Simulation summary

r²SCAN gives barium iridium oxide (Ba$_3$IrO$_6$) (space group C2/m) (remark: not the ground state) a unit cell volume (Z = 2) of 336.3 Å³.
GGA-PBEsol predicts that manganese sulfide (MnS) (space group I4/mmm) has a unit cell volume of 60.56 Å³, a number of formula units Z of 2 and a volume per atom of 15.14 Å³.
r²SCAN+rVV10 predicts that cesium lutetium selenide (CsLuSe$_2$) (space group P$\bar{6}$m2) has a unit cell volume (20 atoms) of 609.0 Å³.
r²SCAN+U gives iridium vanadium oxide (IrVO$_4$) (space group I4$_1$md) a unit cell volume of 246.5 Å³ and a number of formula units Z of 4.
LDA predicts that BiLaO$_2$Se (space group P2$_1$/m) has a unit cell volume of 201.9 Å³ and a number of formula units Z of 2.
r²SCAN gives RaCa2La9Cu6N12 (space group Amm2) a unit cell volume of 1052 Å³ and a number of formula units Z of 2.
r²SCAN+rVV10 predicts that rubidium sodium iodide (RbNa$_4$I$_5$) (space group C2/m) has a unit cell volume (20 atoms) of 716.0 Å³.
GGA-PBEsol predicts that InGa (space group C2/m) has a unit cell volume of 88.80 Å³ and a number of formula units Z of 2.
CHGNet 0.3.0 (machine-learned potential) predicts that Gd3SbO3 (space group C2/m) (remark: not the ground state) has a unit cell volume of 549.8 Å³ and a number of atoms in the cell of 28.
r²SCAN gives Ta$_7$Fe intermetallic (space group I4/mmm) a unit cell volume of 272.0 Å³, a number of atoms in the cell of 16 and a volume per atom of 17.00 Å³.
SevenNet-l3i5 (machine-learned potential) gives hafnium niobium oxide (HfNb$_3$O$_8$) (space group I$\bar{4}$2m) a unit cell volume (Z = 2) of 269.1 Å³.
PET-OMat-S (machine-learned potential) predicts that S$_3$Sc$_5$Se$_3$Y (space group Cm) has a unit cell volume (24 atoms) of 475.9 Å³.
r²SCAN+rVV10 predicts that lithium mercury tin telluride (Li2HgSnTe4) (space group I-42m, no. 121) has a unit cell volume (Z = 2) of 516.0 Å³.
r²SCAN predicts that barium lanthanum platinum oxide (Ba$_4$LaPt$_3$O$_{12}$) (space group C2/m) has a unit cell volume (Z = 2) of 629.2 Å³.
GGA-PBEsol gives rubidium nickel hydride (RbNiH) (space group Cmcm) a unit cell volume of 249.8 Å³ and a number of atoms in the cell of 12.
r²SCAN predicts that O$_{26}$SbTa$_3$Zr$_8$ (space group Pnc2) has a unit cell volume (76 atoms) of 820.8 Å³.
HSE06 gives chalcopyrite AgGaS2 (space group I-42d) a unit cell volume of 348.3 Å³, a number of formula units Z of 4 and a volume per atom of 21.77 Å³.
GGA-PBEsol predicts that Hf$_6$ReW$_2$Pt$_3$ intermetallic (space group Cmmm) has a unit cell volume (Z = 2) of 422.2 Å³.
MACE-MPA-0 (machine-learned potential) gives GaAl5N5P (space group P3m1) a unit cell volume (Z = 1) of 143.9 Å³.
r²SCAN gives Br$_8$Cl$_2$Pb$_5$ (space group P4/n) a unit cell volume of 918.9 Å³, a number of formula units Z of 2 and a volume per atom of 30.63 Å³.
HSE06 predicts that strontium iridium iron germanide (SrIrFeGe$_2$) (space group I$\bar{4}$m2) has a unit cell volume of 191.4 Å³ and a number of atoms in the cell of 10.
r²SCAN+D3(BJ) gives Sr2PdPtO6 (space group P312) a unit cell volume of 151.5 Å³ and a number of formula units Z of 1.
HSE06 gives ZnFeP2O7 (space group P1) a unit cell volume (11 atoms) of 126.1 Å³.
GGA-PBEsol predicts that chromium cobalt germanide (CrCoGe) (space group P$\bar{6}$2m) has a unit cell volume of 110.5 Å³, a number of atoms in the cell of 9 and a volume per atom of 12.28 Å³.
revPBE predicts that barium niobium titanium oxide (Ba$_2$NbTiO$_6$) (space group P4/mmm) has a unit cell volume of 138.2 Å³ and a number of atoms in the cell of 10.
LDA predicts that diamond cubic Si has a unit cell volume (8 atoms) of 159.9 Å³.
PBE+D3 predicts that In2Ga2Sb3P (space group R3m) has a unit cell volume (hexagonal axes, 24 atoms) of 730.6 Å³.
GGA-PBEsol predicts that L12 InMg$_3$ has a unit cell volume of 88.24 Å³ and a number of formula units Z of 1.
HSEsol predicts that GaAl31Ge16Te16 (space group P2) has a unit cell volume of 1678 Å³ and a number of atoms in the cell of 64.
r²SCAN+rVV10 predicts that silver tin telluride (Ag$_2$SnTe$_3$) (space group Imm2) has a unit cell volume of 395.0 Å³, a number of atoms in the cell of 12 and a volume per atom of 32.92 Å³.
GGA-PBE gives BrNi$_2$Sb (space group P$\bar{4}$m2) a unit cell volume (4 atoms) of 84.48 Å³.
r²SCAN gives AlBS$_3$ (space group Cc) a unit cell volume (20 atoms) of 362.2 Å³.